First-principles data

Calculations on the aluminum indium antimonide Al3InSb4 [P-43m, #215] with DFT (PBEsol) yield a cell volume of 244.3 Å³ and a number of formula units Z of 1.
Calculations on C2H4OBr2 [P2_12_12, #18] with r2SCAN+D4 yield a cell volume (18 atoms) of 264.4 Å³.
With PET-OMat-S (machine-learned potential), we obtain for γ-vanadium dihydride a cell volume of 74.79 Å³ and a number of formula units Z of 4.
With r2SCAN meta-GGA, we obtain for Zr4N3S [P6_3/mmc, #194] a cell volume (Z = 2) of 214.7 Å³.
Calculations on BiMgTaO6 [P-421m] with r2SCAN meta-GGA yield a cell volume of 217.6 Å³ and a number of formula units Z of 2.
With PET-MAD-S 1.6+D3(BJ) (machine-learned potential), we obtain for AlBNP [P-6m2] a cell volume (4 atoms) of 59.08 Å³ and a volume per atom of 14.77 Å³.
Calculations on InAl4GaN6 [Cm] with DFT (PBEsol) yield a cell volume of 271.8 Å³ and a number of formula units Z of 2.
With LAK, we obtain for the scandium niobium boride ScNbB4 [P6/mmm, #191] a cell volume (Z = 1) of 58.47 Å³.
With HSE06 hybrid DFT, we obtain for Pd4Zn3Al [I4/mmm] a cell volume (16 atoms) of 226.8 Å³ and a volume per atom of 14.17 Å³.
Calculations on Bi2Hg3S2Cl8 [C2/m, #12] with HSE06+D3 yield a cell volume of 782.1 Å³ and a number of formula units Z of 2.
Calculations on Ni6Ag2CoCu3Sn4 [Cm, #8] with PET-OMat-S (machine-learned potential) yield a cell volume (Z = 2) of 455.4 Å³.
With PBE+U, we obtain for KNiF4 [C2/m] a cell volume (Z = 8) of 668.2 Å³.
Calculations on the palladium iridium oxide PdIr2O6 [P4_2/mnm, #136] with r2SCAN meta-GGA yield a cell volume of 193.1 Å³ and a number of formula units Z of 2.
Calculations on CsK6Lu7Hf5O24 [P1, #1] with r2SCAN meta-GGA yield a cell volume of 736.6 Å³ and a number of formula units Z of 1.
With r2SCAN meta-GGA, we obtain for SrNiSi2 [R-3m] a cell volume (hexagonal axes, 12 atoms) of 227.2 Å³.
Calculations on intermetallic Cs2Pd3Bi3 [P-6m2, #187] with r2SCAN+rVV10 yield a cell volume of 538.4 Å³, a number of formula units Z of 2 and a volume per atom of 33.65 Å³.